Computed values

Crystal & Space group & Case & experiment & Theory & Remark & Result \\
\hline
GaRhNiNb & I-4m2 & - & - & r²SCAN & - & permittivity at 633 nm (ε1) 11; permittivity at 633 nm (ε2) 28 \\
Cmc2$_{1}$ BaZnF$_{4}$(010) deposited on Pn-3m Cu$_{2}$O(110) & - & - & - & r2SCAN+rVV10 & - & shortest distance across 1.93 Å; interface dipole -0.508 eV \\
Al$_{2}$VTi & P4/mmm & - & - & r²SCAN & - & unscreened plasma energy of free electrons 3.49 eV; least unscreened plasma energy over polarisations 3.28 eV; lowest plasmon 16.39 eV; sunlight absorbed by an opaque piece 44 %; daylight through a 10 nm film 23 %; width of hyperbolic range 0.00 eV \\
TiLa$_{3}$Sb$_{5}$(10-11) surface & P6$_{3}$/mcm & TiSb$_{2}$ termination above La and, on the other side, La termination above Sb & - & r2SCAN+rVV10 & - & mean surface energy 1.02 J/m²; mean tensile surface stress averaged over directions 1.4 N/m \\
Cs$_{2}$Cl & I4/mmm & spin-orbit: if heavy & - & phonons alone in r2SCAN, at 300 K & - & phonon-limited resistivity at 300 K in r2SCAN, with any correction for spin-orbit coupling 11.74 μΩ cm; mean free path of electrons at 300 K in r2SCAN, with any correction for spin-orbit coupling 49.9 nm \\
AgLa$_{4}$GeN & Cmcm & - & - & r²SCAN & - & electrons per atom (filled shells, Ge 4s) 1.4; band centre from the Fermi level (filled shells, Ge 4s) -7.81 eV; electrons per atom (filled shells, Ge 4p) 3.1; band centre from the Fermi level (filled shells, Ge 4p) -1.58 eV; electrons per atom (filled shells, N 2p) 3.9; band centre from the Fermi level (filled shells, N 2p) -3.02 eV \\
KNaTeO3·3H2O & P31c & - & - & r2SCAN shifted to the HSE06 gap & - & refractive index at 589 nm (across c) 1.70; refractive index at 589 nm (along c) 1.62 \\
chalcopyrite SnZnN$_{2}$ & - & - & - & r²SCAN & - & percent change of axes for 1 percent of volume (a) 0.37; percent change of axes for 1 percent of volume (c) 0.27 \\
I-42d CuAlSe2(110) on Pnma LaGaO3(100) & - & - & - & r2SCAN+rVV10 & - & work of separation 1.48 J/m²; shortest distance across 1.77 Å; interface dipole 1.53 eV \\
Ru$_{5}$MnSi$_{4}$ & P4/mmm & - & - & r²SCAN & - & mean Bader charge (Mn) 0.72 e; mean Bader charge (Ru) -0.80 e; mean Bader charge (Si) 0.82 e \\
K2La2Ti3O10 & I4/mmm & - & - & r²SCAN & - & mean longitudinal polar phonon 60 meV \\
AcLa$_{3}$Rb$_{4}$Te$_{8}$ & R-3m & - & - & r2SCAN+rVV10 & - & energy above hull 2 meV/atom; cohesive energy 4.24 eV/atom; density 5.07 g/cm³; formation energy with spin-orbit coupling -1.741 eV/atom \\
Mg$_{3}$Se$_{2}$S & Immm & neutral magnesium vacancy (VMg), μ_Mg at the Mg-rich limit & - & r2SCAN+rVV10 & - & defect formation energy 5.02 eV \\
YbPbF$_{5}$ & C2/c & - & - & r²SCAN & - & electrons per atom (filled shells, Yb 4f) 13; band centre from the valence band top (filled shells, Yb 4f) -1.09 eV; electrons per atom (filled shells, F 2p) 5.6; band centre from the valence band top (filled shells, F 2p) -2.95 eV \\
chalcopyrite-type BeSiP$_{2}$(100) surface & - & - & - & r²SCAN & - & surface energy 1.36 J/m2 \\
Cmcm YSi(001) on Ia-3 Sc2O3(110) & - & - & - & r2SCAN+rVV10 & this method failed a lab check: work of separation & work of separation 1.25 J/m² \\
orthoenstatite-type MgGeO$_{3}$ & - & oxygen self-interstitial (O$_{\mathrm{i}}$), in the growth limit that most favours this defect & - & r2SCAN with HSE06 band edges & - & formation energy with Fermi level in mid gap 3.14 eV \\
ZnCN$_{2}$ & R-3m & +1% [1-100] uniaxial strain & - & r2SCAN+rVV10 & - & lattice constant a 3.243 Å; lattice constant c 14.01 Å; density 4.144 g/cm³; mean distance to the nearest neighbour 1.462 Å; shortest distance from N to its first shell of neighbours 1.228 Å; longest distance from N to its first shell of neighbours 1.228 Å \\
chalcopyrite-type CuPN$_{2}$ & - & Cu 2p core-level photoemission, reference: copper, in space group 225 & - & r²SCAN & - & binding energy from the valence band top 932.08 eV; binding energy shift -0.62 eV; initial state part of the shift -2.12 eV; screening part of the shift 1.50 eV \\
half-Heusler NiZrGe & - & - & - & r²SCAN & - & electron Frohlich coupling 0.208; electron polaron binding 7.2 meV; electron polaron mass 0.75 m_e; hole Frohlich coupling 0.228; hole polaron binding 7.9 meV; hole polaron mass 0.96 m_e \\
CuMgLaP$_{2}$ & P3m1 & - & - & r²SCAN & - & strongest infrared line 329 cm-1; strongest infrared line's intensity 807 km/mol; total infrared intensity 2731 km/mol; highest polar longitudinal frequency 403 cm-1 \\
Sn$_{2}$AgHf & C2 & - & - & r²SCAN & - & density 10.23 g/cm³; energy above competing phases 42 meV/atom; cohesive energy 4.09 eV/atom; states at Fermi level 0.39 per eV per atom \\
CrB-type ZrSi & - & - & - & r²SCAN & - & unscreened plasma energy of free electrons 3.67 eV; least unscreened plasma energy over polarisations 3.40 eV; lowest plasmon 18.22 eV; sunlight absorbed by an opaque piece 46 %; daylight through a 10 nm film 28 %; width of hyperbolic range 0.00 eV \\
orpiment (As2S3) & P21/c & F on S's site, site 4e at 0.06 0.71 0.12 & - & r2SCAN+rVV10 with HSE06 band edges & - & transition level above valence band (+1/0) 1.30 eV; transition level below conduction band (+1/0) 1.43 eV; transition level above valence band (0/-1) 1.92 eV; transition level below conduction band (0/-1) 0.80 eV \\
sulvanite-type Cu3TaS4 & P-43m & holes & - & r2SCAN with spin–orbit coupling & - & highest power factor over relaxation time (300 K) 15 ×10¹⁰ W/(m K² s); highest power factor over relaxation time (600 K) 37 ×10¹⁰ W/(m K² s); highest power factor over relaxation time (900 K) 52 ×10¹⁰ W/(m K² s) \\
CdGa4P4S & R3m & S vacancy, in the growth that favours it most & - & r2SCAN with HSE06 band edges & further charges may be stable & formation energy with Fermi level in mid gap 0.79 eV \\
wolframite-type WMgO$_{4}$ & - & - & - & r2SCAN+D3 & - & isotropic shear modulus 70.3 GPa; isotropic Young's modulus 183 GPa; isotropic Poisson's ratio 0.302; elastic constant C11 237 GPa; elastic constant C12 107 GPa; elastic constant C13 107 GPa \\
C$_{14}$H$_{20}$MnN$_{2}$O$_{10}$ & P-1 & - & - & r2SCAN+rVV10 & - & Curie Weiss temperature -0.72 K \\
Co$_{74}$B$_{20}$P$_{6}$ glass & - & - & - & r²SCAN & a learned potential made the glass & density 8.128 g/cm³; mean coordination 12; mean bond length 2.392 Å; formation energy -0.026 eV/atom \\
Pd$_{3}$IrY$_{2}$Ge$_{4}$ & P4mm & - & - & r²SCAN & - & mean Bader charge (Y) 1.80 e; mean Bader charge (Ir) -1.46 e; mean Bader charge (Pd) -0.77 e; mean Bader charge (Ge) 0.05 e \\
sillenite-type Bi$_{12}$GeO$_{20}$ & - & - & band gap 3.25 eV (photoconductivity) & r2SCAN0 & - & calculated band gap 4.73 eV \\
Pt$_{2}$PdRh$_{3}$La$_{3}$Ca$_{3}$ & C2 & - & - & r²SCAN & - & density 7.964 g/cm³; mean distance to the nearest neighbour 2.867 Å; lattice constant a 9.295 Å; lattice constant b 11.17 Å; lattice constant c 5.781 Å; β of the conventional cell 111.2 ° \\